Computed values

C12H11N3O2 [P-1] / r2SCAN+rVV10 / elastic constant (C45): -3.1 GPa / elastic constant (C46): -0.9 GPa / elastic constant (C56): -2.2 GPa
V6O13 [No. 8] / r2SCAN+U / elastic constant (C44): 62.7 GPa / elastic constant (C55): 64.9 GPa / elastic constant (C66): 52.0 GPa / elastic constant (C15): 0.8 GPa / elastic constant (C25): -1.0 GPa / elastic constant (C35): 9.3 GPa